Simulation summary

| formula | symmetry | functional | density of states at the Fermi level [per eV per atom] |
|---|---|---|---|
| AgAu₄Zn₄ | I4/m | r²SCAN | 0.26 |
| BaCa4Ag2 | P21/m | r²SCAN | 0.85 |
| Ba₂PtZn₃ | Fmmm | r²SCAN | 0.57 |
| Y2MoRu5B2 | P4/mbm | r²SCAN | 0.52 |
| HfTi₂Ta | P4/mmm | r²SCAN | 0.91 |
| CaIr2GeSi | I4mm | r²SCAN | 0.25 |
| CoCr₃(PO₄)₆ | P1 | r2SCAN+U | 0.24 |
| Sr₂P | R3̄m | r2SCAN+rVV10 | 0.30 |
| La₂AgGa₃ | P3m1 | r²SCAN | 0.18 |
| ScTaC₂ | R3̄m | r²SCAN | 0.12 |
| NaPd₂Ge₂ | I4/mmm | r²SCAN | 0.37 |
| Ba5Ca2Ta3O15 | I4/m | r²SCAN | 0.28 |
| MgGa₃Al₂ | Cmmm | r²SCAN | 0.36 |
| Zr₃Sb | I4̄ | r²SCAN | 0.60 |
| BaIn₆Ga₂ | P4/mmm | r²SCAN | 0.49 |
| CaTi₂Rh₃ | P4/mmm | r²SCAN | 0.63 |
| Y₅Mg₄Ga | P4/mmm | r²SCAN | 0.72 |
| MnRh₂IrO₈ | Cmmm | r2SCAN+U | 0.33 |
| Pd₅Ga₃ | Cmmm | r²SCAN | 0.34 |
| Y₃Mg₃CuZnAl | P6̄ | r²SCAN | 0.59 |
| MnNi2Pt | P4/mmm | r²SCAN | 0.47 |
| YPd₇Bi₂ | I4/mmm | r²SCAN | 0.27 |
| PdIn₂Sn₂ | I4₁/amd | r²SCAN | 0.45 |
| VNi₁₂Sn₃ | P4/mmm | r²SCAN | 0.27 |